Computed values

## intermetallic SrTl3 (space group #221)
DFT (r2SCAN) results
width of the hyperbolic range of photon energy: 0.00 eV
chroma C*: 5
lightness L*: 94
redness a*: 0.00
yellowness b*: 5
least plasma energy over polarisations: 7.14 eV

## lutetium cobalt carbide (LuCoC) (space group #131)
DFT (r2SCAN) results
width of the hyperbolic range of photon energy: 0.00 eV
chroma C*: 5
lightness L*: 75
redness a*: 1
yellowness b*: 5
least plasma energy over polarisations: 2.14 eV

## intermetallic NaSrNiGa (space group #63)
DFT (r2SCAN) results
width of the hyperbolic range of photon energy: 0.00 eV
chroma C*: 6
lightness L*: 78
redness a*: 1
yellowness b*: 6
least plasma energy over polarisations: 3.26 eV

## magnesium zirconium telluride (MgZr2Te) (space group #225)
r2SCAN+rVV10 results
width of the hyperbolic range of photon energy: 0.00 eV
chroma C*: 4
lightness L*: 86
redness a*: 4
yellowness b*: -1
least plasma energy over polarisations: 4.15 eV